| Formula | Symmetry | Theory | Result |
|---|---|---|---|
| monoclinic GaCaSiN₃ | Cm, no. 8 | HSE06 | cell volume (Z = 4) 288.7 Å³ |
| CaRu2PN | Cmcm | r²SCAN | cell volume 285.6 Å³; number of atoms in the cell 20 |
| orthorhombic PtIrCa₂N₂ | Pmmm, no. 47 | PBEsol | cell volume (6 atoms) 97.95 Å³ |
| cubic ScInCs₂Br₆ | Fm3̄m, no. 225 | PBE | cell volume 1534 Å³; number of atoms in the cell 40 |
| Pd2NbGa | P4/mmm | r²SCAN | cell volume 60.88 Å³; number of atoms in the cell 4 |
| Y3CuO6 | P-1 | r²SCAN+D3(BJ)-ATM | cell volume (10 atoms) 127.7 Å³; volume per atom 12.77 Å³ |
| monoclinic Pb₂Pt₂Ac | P2₁/m, no. 11 | r²SCAN | cell volume (10 atoms) 253.6 Å³; volume per atom 25.36 Å³ |
| tetragonal Cu₂BaPCl | I4mm, no. 107 | PBE | cell volume 247.8 Å³; number of formula units Z 2 |
| La3HgO | Pm-3m | r²SCAN | cell volume 128.7 Å³; number of formula units Z 1; volume per atom 25.74 Å³ |
| orthorhombic Y₃SbSe₂ | Immm, no. 71 | r²SCAN | cell volume 311.3 Å³; number of formula units Z 2 |
| trigonal Ga₂Ru₅Hf₂ | P3̄m1, no. 164 | r²SCAN | cell volume 271.8 Å³; number of formula units Z 2 |
| cubic SnIr | Pm3̄m, no. 221 | MACE-MPA-0 (machine-learned potential) | cell volume 35.32 Å³; number of atoms in the cell 2 |
| hexagonal WVS₂Te₂ | P6̄m2, no. 187 | rVV10 | cell volume 130.8 Å³; number of atoms in the cell 6 |
| trigonal Mg₂PbCl₆ | P3̄1m, no. 162 | r²SCAN+rVV10 | cell volume 228.8 Å³; number of atoms in the cell 9 |
| cubic Bi₄Pt₃Sr₃ | I4̄3d, no. 220 | r²SCAN+rVV10 | cell volume (Z = 4) 1092 Å³ |
| monoclinic Cu₃Co₃La₃Ca₂Li | C2, no. 5 | vdW-DF3-opt2 | cell volume (24 atoms) 503.2 Å³ |
| cubic RbAsCl₆ | F4̄3m, no. 216 | r²SCAN+rVV10 | cell volume 925.4 Å³; number of atoms in the cell 32; volume per atom 28.92 Å³ |
| tetragonal AuCs₂PBr₆ | P4/mmm, no. 123 | r²SCAN | cell volume (10 atoms) 319.1 Å³; volume per atom 31.91 Å³ |
| hexagonal boron phosphide (BP) | P6₃/mmc, no. 194 | rev-vdW-DF2 | cell volume (4 atoms) 63.64 Å³ |
| tetragonal In₂CuPS₂ | I4̄m2, no. 119 | PET-MAD-S 1.6 (machine-learned potential) | cell volume (12 atoms) 271.6 Å³ |
| monoclinic SbS₂ | C2/m, no. 12 | rev-vdW-DF2 | cell volume (12 atoms) 306.6 Å³ |
| Cs2I3O8(IO3) | P21 | HSEsol | cell volume (34 atoms) 619.1 Å³; volume per atom 18.21 Å³ |
| cubic Pu₃F₈ | Pm3̄m, no. 221 | r²SCAN | cell volume 188.1 Å³; number of formula units Z 1 |
| orthorhombic W₂TaTi | Pmmm, no. 47 | LDA | cell volume (4 atoms) 62.60 Å³ |